DFT results

We ran PET-MAD-S 1.6 (machine-learned potential) on Hf$_3$Pd$_2$In$_3$ (P-62m, hexagonal) and found that its cell volume is 159.0 Å³ and its number of atoms in the cell is 8.
We ran PBEsol on Hg$_4$STe$_2$Se (Cm, monoclinic) and found that its cell volume is 490.4 Å³ and its number of atoms in the cell is 16.
When Ca$_6$Mg$_2$O (Fm-3m, cubic) is calculated with PBEsol, the cell volume (Z = 4) is 1042 Å³.
When LiNbO3-type zinc metagermanate is calculated with rigid-ion Morse (force field), the cell volume (hexagonal axes) is 283.4 Å³ and the number of formula units Z is 6.
When rock-salt GaP (Fm-3m) is calculated with GAM, the cell volume (8 atoms) is 136.6 Å³.
When SrLa3Cu4O12 (Im-3) is calculated with r2SCAN, the cell volume (40 atoms) is 452.0 Å³.
When Sn3Te4 (R-3m) is calculated with rVV10, the cell volume (hexagonal axes) is 717.0 Å³ and the number of atoms in the cell is 21.
We ran r2SCAN on LaY3(BO3)4 (R32) and found that its cell volume (hexagonal axes, Z = 3) is 761.4 Å³ and its volume per atom is 12.69 Å³.
We ran LDA on NaCd2InS4 (I-42m) and found that its cell volume (16 atoms) is 395.2 Å³ and its volume per atom is 24.70 Å³.
We ran r2SCAN on TlGa$_2$ClF$_6$ (Cm, monoclinic) and found that its cell volume (40 atoms) is 611.6 Å³.
We ran PBEsol on SnPb3S2SeTe (I4mm) and found that its cell volume is 900.5 Å³ and its number of atoms in the cell is 32.
We ran r2SCAN on Mg$_3$CdIn$_2$Bi$_2$ (Fmmm, orthorhombic) and found that its cell volume is 807.0 Å³ and its number of formula units Z is 4.